First-principles data

1. ZrOTe (P4/nmm): hybrid DFT (HSE06) high-frequency dielectric constant ε_∞ 9.66, optical index n 3.11, optical birefringence 0.694, reflectivity below the band gap 0.263, α_e 10.6 Å³ per formula unit
2. fergusonite LuNbO4 (C2/c), Nb on Lu's site: hybrid DFT (HSE06) E(+2/+1) - E_VBM 3.08 eV, E_CBM - E(+2/+1) 2.15 eV, E(+1/0) - E_VBM 4.15 eV, E_CBM - E(+1/0) 1.08 eV, E(0/−1) - E_VBM 4.99 eV, E_CBM - E(0/−1) 0.24 eV
3. 2H-InCuO2 (P63/mmc), oxygen-site fluorine (F_O), Δμ at the growth limit of lowest defect ΔH_f: r2SCAN with HSE06 band edges defect formation energy at the valence band maximum (q = +1) 0.31 eV, defect formation energy at the valence band maximum (q = 0) 1.89 eV
4. Al4Au2LaSi (P4/nmm): DFT (r2SCAN) L* 76, a* (CIELAB colour) 0.00, b* 0.00, CIELAB chroma 1
5. TaN (P-62m), (0001) biaxial strain, ε = -0.8%: r2SCAN+D3(BJ)+SOC density of states within about 0.2 eV of the Fermi energy 0.085 states/eV per atom, strain energy per atom 3.323 meV atom⁻¹, avg. in-plane stress (+ = tension) -5.955 GPa
6. NiCo (R-3m): DFT (r2SCAN) total magnetic moment per atom 1.26 μ_B/atom [experiment: Co0.5Ni0.5 (alloy, Fm-3m): saturation moment per atom = 1.14 μB]
7. Ba2Mg3Sn4 (C2/m): hybrid DFT (HSE06) computed electronic band gap 0.00 eV
8. Al2CuInO4 (P-6m2), [11-20] axis strained uniaxially by -1.5%: DFT (r2SCAN) volume 10.7 Å3/atom
9. InSbO3 (R-3), sheet, 1 layer: HSEsol computed electronic band gap 4.40 eV
10. Al4Cu8La (I4/mmm): DFT (r2SCAN) N(E_F) 0.40 per eV per atom
11. NpNi2K2S4 (C2/m): DFT (r2SCAN) m_e* 3.30 m₀
12. UCrTl2Cl8 (P-1): hybrid DFT (HSE06) magnitude of the largest Cr magnetic moment within atomic spheres 3.41 Bohr magnetons, magnitude of the largest U magnetic moment within atomic spheres 1.87 Bohr magnetons